{"formula": "CsNpSSe", "sg": "#164", "xc": "r2SCAN+rVV10", "conduction-band effective mass [mₑ]": 0.34}
{"formula": "AlGa8Y2", "sg": "#123", "xc": "DFT-r2SCAN", "average Bader volume per Y atom [Å³]": 15.4, "average Bader volume per Ga atom [Å³]": 21.6, "average Bader volume per Al atom [Å³]": 8.4}
{"formula": "BKO2", "sg": "#167", "case": "at 300 K", "xc": "DFT-r2SCAN", "median mean free path of heat carriers [nm]": 6.1, "median group velocity of heat-carrying phonons [km/s]": 2.2}
{"formula": "Y10In3Sn3", "sg": "P-62m", "case": "(0001) surface, ending in half a plane of Y over Y3Sn3", "xc": "DFT-r2SCAN", "WF [eV]": 2.7}
{"formula": "B4Mn2Ti", "sg": "#71", "xc": "DFT-r2SCAN", "Ti magnetic moment [Bohr magnetons]": -0.04, "Mn magnetic moment [Bohr magnetons]": 2.35}
{"formula": "Sn3P2Se6", "sg": "P-3", "xc": "r2SCAN+rVV10", "threshold photon energy ħω_ib for interband absorption [eV]": 0.77, "solar absorptance at zero transmittance [%]": 60, "visible light transmission (VLT) through a 10 nm film [%]": 35, "hyperbolic spectral bandwidth Δ(ħω) [eV]": 0.00, "absorptive part ε2 of the interband dielectric function averaged from 800 to 2500 nm": 5.1}
{"formula": "Bi2Se7Sn4", "sg": "#12", "xc": "HSE06 + SOC", "electrical conductivity divided by relaxation time (undoped, third-best conducting axis, 300 K) [×10¹⁸ per Ω m s]": 4.0, "electrical conductivity divided by relaxation time (undoped, third-best conducting axis, 600 K) [×10¹⁸ per Ω m s]": 7.3, "electrical conductivity divided by relaxation time (undoped, third-best conducting axis, 900 K) [×10¹⁸ per Ω m s]": 10}
{"formula": "S5Sc4Se", "sg": "#12", "case": "at 300 K", "xc": "DFT-r2SCAN", "cubic-to-harmonic force ratio in percent at classical thermal displacements": 19, "Γ_4ph as a percentage of Γ_total for heat-carrying phonons": 6, "Wigner coherence term as a percentage of total κL": 4}
{"formula": "TiMo4", "sg": "R-3m", "xc": "DFT-r2SCAN", "lowest zone-centre optic mode frequency (negative when imaginary) [cm-1]": 205.2}
{"formula": "Ti5WAl2", "sg": "I4/mmm", "xc": "DFT-r2SCAN", "shear elastic modulus [GPa]": 68.8, "Young's modulus [GPa]": 176, "Poisson's ratio ν": 0.28, "mass per unit volume [g/cm3]": 6.02, "K [GPa]": 134, "universal elastic anisotropy index": 0.37}
{"formula": "Br16Pb5Sn3", "sg": "#8", "xc": "r2SCAN+rVV10", "calculated band gap Eg [eV]": 2.7}
{"formula": "AlN2Sc", "sg": "#123", "case": "at 2 GPa", "xc": "DFT-PBEsol", "average volume per atom [Å³ per atom]": 10}
{"formula": "ClF2Na", "sg": "#194", "xc": "RPA@r2SCAN", "ΔEf [eV atom⁻¹]": -1.7}
{"formula": "BaP2Sn2", "sg": "#166", "xc": "r2SCAN+rVV10", "electric field gradient Vzz at Ba [×10²¹ V/m²]": -4.10, "asymmetry parameter of the electric field gradient at Ba": 0.00, "Ba quadrupolar coupling magnitude [MHz]": 23.4, "frequency of the uppermost Ba NQR line [MHz]": 11.7, "electric field gradient Vzz at Sn [×10²¹ V/m²]": -7.71, "asymmetry parameter of the electric field gradient at Sn": 0.00}
{"formula": "GeHfNi", "sg": "#216", "case": "neutral V_{Ge}, 24-atom cell, from the pure elements", "xc": "PET-OMat-S (machine-learned potential)", "energy of formation [eV]": 4.2}
{"formula": "Ta3S2", "sg": "I4/mmm", "xc": "r2SCAN+rVV10", "maximum ρλ over the transport axes [×10⁻¹⁶ Ω m²]": 72.6}
{"formula": "In3Li3Ni4PbZr4", "sg": "#160", "case": "temperature: 300, bands: hse06, carriers: electrons, doping: 19", "xc": "strained cells' levels (r2SCAN, without spin-orbit coupling)", "conduction-band deformation potential [eV]": 0.1}
{"formula": "LuNi4Sn2", "sg": "I4/mcm", "xc": "r2SCAN+DMFT at 600 K with a fixed double counting, paramagnetic", "Eg (DMFT, paramagnetic) [eV]": 0.0, "DMFT quasiparticle mass enhancement m*/mb": 1.24, "DMFT electronic specific heat coefficient per formula unit [mJ/(mol K²)]": 11.0, "largest unscreened (instantaneous) local moment along one axis within DMFT [Bohr magnetons]": 0.95, "largest long-time local moment (z component, paramagnetic DMFT) [Bohr magnetons]": 0.06}
{"formula": "MnAlPb", "sg": "P4/nmm", "xc": "WC", "DOS near EF (about ±0.2 eV) [states/eV per atom]": 0.523, "spin polarization near EF [%]": 9.18, "maximum atom-resolved spin moment [Bohr magnetons]": 2.311}
{"formula": "BaGeOF4", "sg": "Pbcm", "xc": "DFT-HSE06", "clamped-ion dielectric permittivity ε(∞)": 2.48, "RI": 1.57, "birefringence magnitude": 0.030, "R (below Eg)": 0.050, "electronic polarizability αe [Å³ per formula unit]": 7.45}
{"formula": "Ti8Nb2Rh", "sg": "C2/m", "xc": "DFT-r2SCAN", "bulk modulus K [GPa]": 129}
{"formula": "BeCo2Ge", "sg": "#225", "xc": "DFT-r2SCAN", "average volume per atom [Å³ per atom]": 10}
{"formula": "BiCaIn2", "sg": "#123", "xc": "r2SCAN+rVV10", "elongation of the equilibrium crystal shape": 1, "flatness of the Wulff construction": 1.145, "mean specific surface energy of the Wulff polyhedron [J/m2]": 0.60, "formation energy of a 5 nm nanoparticle [eV atom⁻¹]": -0.329, "equilibrium morphology sphericity": 0.93}
{"formula": "body-centered tetragonal NbO2", "sg": "#88", "case": "hole carriers", "xc": "HSE06 + SOC", "remark": "The holes are so heavy that they may hop rather than move in bands, which the calculation assumes", "S (300 K, doping 1e+18 cm⁻³) [μV K⁻¹]": 722, "S (300 K, doping 1e+19 cm⁻³) [μV K⁻¹]": 524, "S (300 K, doping 1e+20 cm⁻³) [μV K⁻¹]": 330, "S (300 K, doping 1e+21 cm⁻³) [μV K⁻¹]": 169}